- HfFeCoSn (F-43m): r²SCAN G 92.6 GPa, Young's modulus of elasticity 230 GPa, Poisson's ratio 0.24, density ρ 11.2 g/cc, hydrostatic bulk modulus 149 GPa, universal anisotropy factor AU 0.07
- KP (P212121), holes: r2SCAN + SOC thermopower at 900 K for a doping level of 1e+18 cm⁻³ 741 μV/K, thermopower at 900 K for a doping level of 1e+19 cm⁻³ 548 μV/K, thermopower at 900 K for a doping level of 1e+20 cm⁻³ 353 μV/K, thermopower at 900 K for a doping level of 1e+21 cm⁻³ 180 μV/K
- TiNiGe (Pnma): r²SCAN main component Vzz of the EFG tensor at Ti -2.00 ×10²¹ V/m², EFG asymmetry parameter η at the Ti site 0.12, magnitude of CQ(Ti) 11.9 MHz, highest ν_NQR(Ti) 2.55 MHz, main component Vzz of the EFG tensor at Ni 1.57 ×10²¹ V/m², EFG asymmetry parameter η at the Ni site 0.38
- Al3NbO6 (P6_3/mmc): r²SCAN density ρ 4.53 g/cc, decomposition energy (negative if stable) 58 meV atom⁻¹, cohesive energy 6.50 eV per atom
- KSrNb2O6F (Imma): r²SCAN bulk elastic modulus 145 GPa
- Rb2RhBr2F4 (I4/mmm): HSE max abs(m) in Rh atomic spheres 0.65 μB
- Co2Ni5Rh4 (C2/m): r²SCAN Co 3d PDOS at EF (states/eV/Co atom) 0.86, Ni 3d PDOS at EF (states/eV/Ni atom) 0.73, Rh 4d PDOS at EF (states/eV/Rh atom) 0.76
- YbClF (P4/nmm): r²SCAN 11 component of the elastic stiffness tensor in Voigt notation 106 GPa, 12 component of the elastic stiffness tensor in Voigt notation 40.2 GPa, 13 component of the elastic stiffness tensor in Voigt notation 48.2 GPa, 33 component of the elastic stiffness tensor in Voigt notation 81.7 GPa, 44 component of the elastic stiffness tensor in Voigt notation 37.8 GPa, 66 component of the elastic stiffness tensor in Voigt notation 38.5 GPa
- BaNbO2N (P4mm): r2SCAN + SOC spin-splitting energy ΔE (VB) 35 meV, conduction-band spin splitting 0.00 meV
- chalcopyrite CdSiAs2: r²SCAN ⟨V_Bader⟩(Cd) 22.5 Å^3, ⟨V_Bader⟩(Si) 13.7 Å^3, ⟨V_Bader⟩(As) 29.8 Å^3
- Sr4Ca3Rh2 (C2/m): r²SCAN 11 component of the elastic stiffness tensor in Voigt notation 31.5 GPa, 12 component of the elastic stiffness tensor in Voigt notation 16.8 GPa, 13 component of the elastic stiffness tensor in Voigt notation 14.5 GPa, 22 component of the elastic stiffness tensor in Voigt notation 43.3 GPa, 23 component of the elastic stiffness tensor in Voigt notation 16.3 GPa, 33 component of the elastic stiffness tensor in Voigt notation 29.5 GPa
- Rb3Ag2UCl9 (C2/m): r2SCAN+U conduction-band density-of-states effective mass 4.4 m0, CB effective density of states at room temperature 2.3e+20 cm^-3, energy separation to the next conduction band of the same spin 0.06 eV, energy separation to the opposite-spin conduction band minimum 1.01 eV, hole mass 1.8 m0, DOS effective mass m*_DOS (holes) 1.6 m0
- GdZnInSe3 (Cmcm): r2SCAN+rVV10 main component Vzz of the EFG tensor at Gd 5.52 ×10²¹ V/m², EFG asymmetry parameter η at the Gd site 0.12, magnitude of CQ(Gd) 170 MHz, highest ν_NQR(Gd) 85.0 MHz, main component Vzz of the EFG tensor at Zn -3.11 ×10²¹ V/m², EFG asymmetry parameter η at the Zn site 0.26
- Hf2TiSiO8 (I-4): r²SCAN εs 20
- rhombohedral Ga2O3(0001) deposited on hexagonal MoS2(0001): r2SCAN+rVV10 ideal work of separation 0.484 J/m2, smallest cross-interface atomic separation 2.72 Å, interfacial dipole 0.660 eV
- CaLaNi2P2 (P-3m1): r²SCAN wavelength at the reflectance minimum 470 nm, dip reflectance 29 %
- KBiTe2 (R-3m), (10-17) slab: r2SCAN+rVV10 specific surface energy 0.4 J/m2
- Zr3PdPt2In3 (P-62m): r²SCAN main component Vzz of the EFG tensor at Zr 4.75 ×10²¹ V/m², EFG asymmetry parameter η at the Zr site 0.58, magnitude of CQ(Zr) 20.2 MHz, highest ν_NQR(Zr) 5.73 MHz, main component Vzz of the EFG tensor at Pd 6.08 ×10²¹ V/m², EFG asymmetry parameter η at the Pd site 0.00
- AgInGeS4 (I-4): r2SCAN+rVV10 F_vib including zero-point energy at 50 K 37 meV atom⁻¹, F_vib including zero-point energy at 100 K 32 meV atom⁻¹, F_vib including zero-point energy at 200 K 12 meV atom⁻¹, F_vib including zero-point energy at 298 K -18 meV atom⁻¹, F_vib including zero-point energy at 600 K -152 meV atom⁻¹, F_vib including zero-point energy at 1000 K -387 meV atom⁻¹
- Cs2RbOF (Cmcm): r2SCAN+rVV10 distance to the convex hull 47 meV atom⁻¹, cohesive energy 3.06 eV per atom, density ρ 4.70 g/cc
- Sr4PSe2Br (P2/m): r2SCAN+rVV10 distance to the convex hull 32 meV atom⁻¹, cohesive energy 4.35 eV per atom, density ρ 4.21 g/cc
- BiFe(BO3)2 (R-3): r2SCAN+U Pugh's ductility index (B/G) 2.36, longitudinal elastic wave velocity (vl) 6.53 km/s, S-wave velocity VS 3.40 km/s, Debye-averaged speed of sound 3.80 km/s, θD 512 K, minimum lattice thermal conductivity 1.5 W/m·K
- Hf9Ni11 (I4/m): r²SCAN density of electronic states at εF 0.50 per eV per atom
- K4H2ClBr (P2/m): HSE effective mass of electrons 0.48 m0